Calculated properties

| Formula | Space group | Functional | Result |
|---|---|---|---|
| Bi₂As₂Se₄TeS | P2/m | rev-vdW-DF2 | cell volume 531.2 Å³; number of formula units Z 2 |
| SrLu₂S₂H₄ | I4/mmm | DFT (LDA) | cell volume (Z = 2) 246.7 Å³ |
| matlockite-type BaFI | - | PET-MAD-S 1.6 (machine-learned potential) | cell volume (6 atoms) 175.4 Å³ |
| BePbF₄ | Pnma | rev-vdW-DF2 | cell volume (24 atoms) 347.5 Å³ |
| CaFeOS | P2₁ | DFT-r2SCAN | cell volume 140.1 Å³; number of atoms in the cell 8 |
| TaRhCo₂ | P4/mmm | DFT-PBEsol | cell volume (Z = 1) 49.99 Å³; volume per atom 12.50 Å³ |
| InSb₂Se₄Br | R3m | r2SCAN+rVV10 | cell volume (hexagonal axes) 662.9 Å³; number of formula units Z 3; volume per atom 27.62 Å³ |
| GaAl₄As₂Sb₃ | Cm | DFT-r2SCAN | cell volume 533.2 Å³; number of atoms in the cell 20 |
| W₃Fe | R3̄m | HISS | cell volume (hexagonal axes, 12 atoms) 180.2 Å³ |
| HfIn | P2₁/m | rMS-RPBEl | cell volume 86.23 Å³; number of atoms in the cell 4 |
| Ag₃In₄Sn | P4mm | DFT-r2SCAN | cell volume 177.1 Å³; number of atoms in the cell 8 |
| Ca₂Sn₄SeS₅ | Cmmm | rev-vdW-DF2 | cell volume 610.5 Å³; number of atoms in the cell 24; volume per atom 25.44 Å³ |